Simulation summary

Compound; Symmetry; Method; Result
Sc4MgPdGa2; R-3m; DFT (r2SCAN); "C11 148 GPa; C12 58.6 GPa; C13 40.7 GPa; C33 170 GPa; C44 38.0 GPa; C14 -10.8 GPa"
Ta2RhAl3; P6_3/mmc; DFT (r2SCAN); "C11 330 GPa; C12 105 GPa; C13 123 GPa; C33 358 GPa; C44 122 GPa"
Ti3Sb; Cmcm; DFT (r2SCAN); "C44 38.9 GPa; C55 61.3 GPa; C66 49.7 GPa"
La5Al2; Ibam; DFT (r2SCAN); "C11 52.7 GPa; C12 38.1 GPa; C13 23.0 GPa; C22 48.2 GPa; C23 25.0 GPa; C33 76.4 GPa"
TiTaAl; P6_3/mmc; DFT (r2SCAN); "C11 295 GPa; C12 103 GPa; C13 69.8 GPa; C33 332 GPa; C44 78.3 GPa"
Sc3Rh4P4; Immm; DFT (r2SCAN); "C44 86.0 GPa; C55 83.6 GPa; C66 82.7 GPa"
C22H24N4O4Zn; P-1; r2SCAN+rVV10; "C44 11.6 GPa; C55 15.8 GPa; C66 13.7 GPa; C14 -8.5 GPa; C15 -4.8 GPa; C16 8.2 GPa"
ZnBeSe2; Pmn21; DFT (r2SCAN); "C11 128 GPa; C12 27.1 GPa; C13 51.5 GPa; C22 140 GPa; C23 54.7 GPa; C33 109 GPa"
Y6RhO12; R-3; DFT (r2SCAN); C15 5.0 GPa
Ta8Pd; I4/mmm; DFT (r2SCAN); "C11 304 GPa; C12 161 GPa; C13 164 GPa; C33 290 GPa; C44 81.3 GPa; C66 87.4 GPa"
LaMgCu; C2/m; DFT (r2SCAN); "C11 60.7 GPa; C12 42.5 GPa; C13 22.7 GPa; C22 69.5 GPa; C23 37.7 GPa; C33 83.0 GPa"
Fr2NbSCl5; I4mm; r2SCAN+rVV10; "C11 27.6 GPa; C12 7.4 GPa; C13 11.4 GPa; C33 21.1 GPa; C44 8.6 GPa; C66 4.8 GPa"
SrAu3Bi3; P6_3/m; r2SCAN+rVV10; "C11 66.5 GPa; C12 40.2 GPa; C13 51.3 GPa; C33 102 GPa; C44 22.2 GPa"
Sr(ClO4)2·4H2O; P-1; r2SCAN+rVV10; "C24 -3.3 GPa; C25 -4.1 GPa; C26 3.7 GPa; C34 -2.2 GPa; C35 -0.6 GPa; C36 0.9 GPa"
CaV2O4; C222_1; r2SCAN+U and HSE06; "C11 327 GPa; C12 123 GPa; C13 98.4 GPa; C22 281 GPa; C23 132 GPa; C33 336 GPa"
YCuSnSe3; P2_1/m; DFT (r2SCAN); "C11 69.6 GPa; C12 11.2 GPa; C13 24.7 GPa; C22 85.3 GPa; C23 27.1 GPa; C33 62.5 GPa"
Ca3Cu2Ge3; Cmcm; DFT (r2SCAN); "C11 138 GPa; C12 37.9 GPa; C13 35.9 GPa; C22 111 GPa; C23 35.0 GPa; C33 117 GPa"
Ti3CSe3; P21/m; DFT (r2SCAN); "C11 142 GPa; C12 36.4 GPa; C13 26.9 GPa; C22 203 GPa; C23 24.0 GPa; C33 92.4 GPa"
Ni3PtSi4; P21/m; DFT (r2SCAN); C46 -6.8 GPa
ordered BaTe0.2S0.8; C2/m; r2SCAN+rVV10; "C11 66.2 GPa; C12 34.8 GPa; C13 25.7 GPa; C22 74.0 GPa; C23 19.7 GPa; C33 79.3 GPa"
Ba4LaPt3O12; C2/m; DFT (r2SCAN); "C11 144 GPa; C12 61.5 GPa; C13 88.6 GPa; C22 148 GPa; C23 84.2 GPa; C33 198 GPa"
Pd2Au2Zn3; C2/m; DFT (r2SCAN); "C11 171 GPa; C12 124 GPa; C13 87.4 GPa; C22 176 GPa; C23 124 GPa; C33 193 GPa"
Ce2AlGe6; C2/m; DFT (r2SCAN); "C11 130 GPa; C12 61.5 GPa; C13 36.4 GPa; C22 119 GPa; C23 35.3 GPa; C33 146 GPa"
Ti4SiN2; Cmcm; DFT (r2SCAN); "C44 106 GPa; C55 154 GPa; C66 167 GPa"